Simulation summary

Na3TiCo2O6 [C2/m] by SevenNet-0 (machine-learned potential) -> elastic-constant Debye temperature T_D 377.6 K
MnTi2O4 [Fd-3m] by r2SCAN meta-GGA -> volume 11.2 Å^3/atom